{"formula": "Pm-3n Mo3Si(100) on I4/mmm Y2BiO2(001)", "xc": "r2SCAN+rVV10", "W_sep [J m⁻²]": 2.77, "d_min (film–substrate) [Å]": 2.92, "V_CPD [eV]": 0.694}
{"formula": "half-Heusler LiAlSi (100) on top of cubic SrO (100)", "xc": "r2SCAN+rVV10", "W_sep [J m⁻²]": 1.35, "d_min (film–substrate) [Å]": 1.86, "interface dipole potential step ΔV [eV]": 2.76}
{"formula": "Pm-3m KMgF3(110) on Fd-3m CoAl2O4(110), fit 2", "xc": "r2SCAN+rVV10", "W_sep [J m⁻²]": 2.12, "d_min (film–substrate) [Å]": 1.92, "interface dipole potential step ΔV [eV]": -1.40}
{"formula": "α-Al (110) on top of rhombohedral RbTbS2 (10-14), coincidence cell 2", "xc": "r2SCAN+rVV10", "remark": "this method failed a lab check: work of separation", "W_sep [J m⁻²]": 0.503}
{"formula": "P-31m Ta2N(0001) on P63/mmc Zr2N2S(0001)", "xc": "r2SCAN+rVV10", "remark": "this method failed a lab check: work of separation", "W_sep [J m⁻²]": 3.76}
{"formula": "Pm-3m RbCaF3(110) on P3121 B2O3(01-11), fit 3", "xc": "r2SCAN+rVV10", "W_sep [J m⁻²]": 0.832, "d_min (film–substrate) [Å]": 1.46, "interface dipole potential step ΔV [eV]": -1.52}
{"formula": "WC-type MoP (10-10) on top of orthorhombic SrSnO3 (001)", "xc": "r2SCAN+rVV10", "remark": "this method failed a lab check: work of separation", "W_sep [J m⁻²]": 1.62}
{"formula": "bcc Nb (110) on top of rocksaline MgMoN2 (10-10)", "xc": "r2SCAN+rVV10", "remark": "this method failed a lab check: work of separation", "W_sep [J m⁻²]": 2.41}